| compound | space group | functional | total spin moment [μB per formula unit] |
|---|---|---|---|
| NbReS$_{2}$Se$_{2}$ | P$\bar{6}$m2 | DFT (PBEsol) | 0.35 |